Ag2GeSiS4 (Pmn2_1) by r2SCAN meta-GGA -> electron polaron coupling constant α 1.73, binding energy of the electron polaron 43 meV, polaron effective mass m*_p (electron) 0.97 m0, average longitudinal optical (LO) phonon energy 25 meV